DFT results

cubic NiIrB in F-43m by r²SCAN -> imaginary dielectric function ε2 (interband only) at 0.5 eV 31, imaginary dielectric function ε2 (interband only) at 0.75 eV 32, imaginary dielectric function ε2 (interband only) at 1 eV 24, imaginary dielectric function ε2 (interband only) at 1.25 eV 25, imaginary dielectric function ε2 (interband only) at 1.5 eV 24, imaginary dielectric function ε2 (interband only) at 2 eV 21
cubic Np4S3O in Pm-3m by PBEsol -> formation energy per atom -1.34 eV atom⁻¹
rhombohedral scandium aluminate (ScAlO3) in R-3, electrons by r²SCAN + spin-orbit coupling -> thermoelectric power at 300 K and a carrier density of 1e+18 cm⁻³ -781 uV/K, thermoelectric power at 300 K and a carrier density of 1e+19 cm⁻³ -583 uV/K, thermoelectric power at 300 K and a carrier density of 1e+20 cm⁻³ -385 uV/K, thermoelectric power at 300 K and a carrier density of 1e+21 cm⁻³ -190 uV/K
monoclinic RuSb2As2 in P21/c by r²SCAN+rVV10 -> computed band gap Eg 0.00 eV
orthorhombic Ca3Ga2 in Immm by r²SCAN -> imaginary dielectric function ε2 (interband only) at 3 eV 5.3, imaginary dielectric function ε2 (interband only) at 5 eV 5.6
LiCePd2As2 in P-3m1, face: (0 0 1) by a learned potential, on slabs that it relaxed and DFT didn't -> area-weighted surface energy of the Wulff shape (MLIP-relaxed slabs, no DFT relaxation) 1.09 J/m2, relative area of the predominant {hkl} family on the equilibrium crystal shape (ECS), from MLIP-optimized slabs without DFT reoptimization 39 %, flatness of the equilibrium crystal shape from slabs relaxed with a machine-learning potential rather than DFT 1.29, elongation of the Wulff polyhedron based on surface slabs relaxed by a machine-learned force field instead of DFT 1, Wulff shape sphericity (MLIP-relaxed slabs, no DFT relaxation) 0.92, {001} contribution to the surface area of the equilibrium crystal shape (ECS), from slabs optimized with an ML potential rather than DFT 7.7 %
La3Mn2N5 in Immm, (100) surface, 3.6 Å film by PBEsol (remark: not the ground state) -> surface formation energy 1.12 J/m2
VNi4Pt4 in I4/mmm by r²SCAN -> ħω_p (intraband, unscreened) 4.81 eV, minimum unscreened ħω_p over polarizations 4.45 eV, plasmonic figure of merit −ε′/ε″ at 633 nm 0.39, total solar absorptance of an opaque surface 28 %, T_vis of a 10 nm film 11 %, energy width ΔE of the hyperbolic window 0.00 eV
tetragonal Cs2AmF8 in I4/mmm by HSE06 -> computed direct gap Eg^dir 2.52 eV
monoclinic Ir(HF2)F4 in C2/m by r²SCAN+rVV10 -> highest spin moment in any atom-centred sphere 0.86 μ_B
Rh3As2 in P-4m2 by r²SCAN -> atomic volume 15.4 Å^3/atom
orthorhombic Mg3Ir2Cu in Cmmm by r²SCAN -> B0 128 GPa